Ca1 Se3 Sn2 (space group #164) by r2SCAN+rVV10 => compression modulus 55 GPa
1:2 ordered perovskite Ba3ZnTa2O9, p-type transport by r2SCAN + spin-orbit coupling => S (900 K, doping 1e+18 cm⁻³) 876 uV/K, S (900 K, doping 1e+19 cm⁻³) 678 uV/K, S (900 K, doping 1e+20 cm⁻³) 479 uV/K, S (900 K, doping 1e+21 cm⁻³) 280 uV/K
Rb2Cu2TiS4 (space group P42/mcm), Er-for-Cu substitution by DD-RSH-CAM (remark: 4f levels left out) => E(2+/0) - E_VBM 1.50 eV, E_CBM - E(2+/0) 2.09 eV
Ge3 Na2 P3 (space group #12) by DFT (r2SCAN) => ΔE_f -0.33 eV atom⁻¹
orthorhombic CaSnO3, aluminum incorporated on the tin sublattice (Al_Sn) by r2SCAN with HSE06 band edges => ZPL (e⁻ capture at q = 0) 2.86 eV, relaxation energy for electron capture in charge state 0 1.07 eV, average phonon energy for electron capture in charge state 0 58 meV, S (Huang–Rhys, lower bound) for e⁻ capture at q = 0 18.7, classical electron capture barrier ΔE_b (initial charge 0) 0.75 eV, PL band maximum ħω_max for radiative capture of a CBM electron in charge state 0 1.79 eV
Ni1 Pd1 Pt5 Si2 (space group #119) by PET-OMat-S (machine-learned potential) => lowest zone-center optical phonon frequency (negative if imaginary) 55.66 cm-1
ordered BaMg0.5Zn0.5Sb2 (space group #119) by r2SCAN+rVV10 => avg. Im ε_inter for λ from 800 to 2500 nm 5.4
AgNa2BiBr6 (space group R3) by DFT (r2SCAN) => hole eff. mass (directional harmonic avg.) 0.862 m₀